DFT results

formula & space group & theory & remark & result \\
\hline
Al4GaB5P8As2 & Cm & MACE-MPA-0 (machine-learned potential) & - & conventional cell volume 657.2 Å³; number of formula units Z 2 \\
Pd3Se5Cl & P31m & r2SCAN+rVV10 & - & unit cell volume 181.9 Å³; number of atoms in the cell 9 \\
CsMnBr3 & P63/mmc & SOGGA & not the ground state & unit cell volume (10 atoms) 311.4 Å³ \\
TiZnN$_{2}$ & P6$_{3}$mc, #186 & HSE06 & - & unit cell volume 84.48 Å³; number of atoms in the cell 8; volume per atom 10.56 Å³ \\
CrCs$_{3}$F$_{5}$ & P4/mbm, #127 & r2SCAN & - & cell volume (18 atoms) 393.8 Å³ \\
C$_{6}$H$_{16}$Cl$_{2}$N$_{12}$O & Cmc2$_{1}$, #36 & r2SCAN+rVV10 & - & cell volume (148 atoms) 1368 Å³ \\
ferroelectric Sn$_{2}$P$_{2}$S$_{6}$ & - & AM05 & - & unit cell volume (Z = 2) 474.8 Å³ \\
ZnErCsSe$_{3}$ & Cmcm, #63 & r2SCAN & - & volume of the unit cell (Z = 4) 721.0 Å³; volume per atom 30.04 Å³ \\
EuTaS4 & C2/c & SevenNet-0 (machine-learned potential) & - & unit cell volume 560.8 Å³; number of formula units Z 4 \\
V$_{4}$AlTe$_{8}$ & F$\bar{4}$3m, #216 & r2SCAN+rVV10 & - & unit cell volume (Z = 4) 1369 Å³ \\
Ge$_{2}$N$_{2}$O & Cmc2$_{1}$, #36 & PBE & - & unit cell volume 285.2 Å³; number of formula units Z 4; volume per atom 14.26 Å³ \\
TlNaB$_{2}$S$_{6}$ & P$\bar{1}$, #2 & r2SCAN+rVV10 & - & unit-cell volume 410.2 Å³; number of atoms in the cell 20 \\
PdNi$_{3}$Nb$_{4}$Hf$_{4}$ & I4mm, #107 & r2SCAN & - & volume of the unit cell (24 atoms) 409.7 Å³ \\
FeK$_{3}$O$_{3}$ & C2/m, #12 & r2SCAN & - & cell volume 495.9 Å³; number of atoms in the cell 28 \\
TiAuZn2 & P4/mmm & LDA & - & volume of the conventional unit cell (4 atoms) 59.26 Å³ \\
TlCsTeSe$_{4}$ & Cm, #8 & MACE-MPA-0 (machine-learned potential) & - & unit cell volume (14 atoms) 496.2 Å³; volume per atom 35.44 Å³ \\
cubic Al$_{3}$Zr & - & PBEsol & - & volume of the conventional unit cell 67.35 Å³; number of atoms in the cell 4 \\
Sn$_{2}$GeSi$_{2}$ & C2/m, #12 & r2SCAN & - & conventional cell volume 520.6 Å³; number of formula units Z 4 \\
AlScN$_{2}$ & P4/mmm, #123 & LDA & - & volume of the unit cell (4 atoms) 38.84 Å³ \\
Fe$_{4}$S$_{2}$TeSe & P4mm, #99 & rev-vdW-DF2 & - & volume of the conventional unit cell 143.3 Å³; number of formula units Z 1; volume per atom 17.92 Å³ \\
rock-salt RbI & Fm$\bar{3}$m, #225 & rSCAN & - & volume of the conventional unit cell (Z = 4) 406.5 Å³ \\
SnSi$_{2}$O$_{6}$ & C222, #21 & SevenNet-0 (machine-learned potential) & - & unit cell volume 297.9 Å³; number of formula units Z 2 \\
B-type Y$_{2}$O$_{3}$ & - & r2SCAN & - & volume of the conventional unit cell 412.5 Å³; number of formula units Z 6 \\
Ag$_{7}$PrO$_{12}$ & Im$\bar{3}$, #204 & SevenNet-l3i5 (machine-learned potential) & - & unit-cell volume (40 atoms) 513.9 Å³; volume per atom 12.85 Å³ \\
BiYRb$_{2}$O$_{4}$ & P2/m, #10 & r2SCAN & - & unit-cell volume 142.3 Å³; number of formula units Z 1 \\
Ga$_{16}$La$_{8}$O$_{35}$Se & C2/m, #12 & r2SCANh & - & cell volume 1596 Å³; number of formula units Z 2 \\
Cu3 Er1 Fe1 O12 Ti3 & R-3 & r2SCAN+U & - & unit cell volume (hexagonal axes) 607.2 Å³; number of formula units Z 3; volume per atom 10.12 Å³ \\
zinc-blende InP & F$\bar{4}$3m, #216 & PBEsol & - & cell volume V (8 atoms) 203.2 Å³; volume per atom 25.40 Å³ \\
BiPb$_{3}$AgTe$_{5}$ & Cm, #8 & r2SCAN+rVV10 & - & cell volume 643.2 Å³; number of formula units Z 2 \\
NaAlSi & Pnma & LAK & - & volume of the conventional unit cell (Z = 4) 231.5 Å³ \\
Ga$_{6}$P$_{5}$As & P3m1, #156 & PBE+D3 & - & volume of the unit cell (Z = 1) 252.9 Å³ \\
CsSeO4 & P-1 & PBEsol & - & unit cell volume 243.6 Å³; number of atoms in the cell 12 \\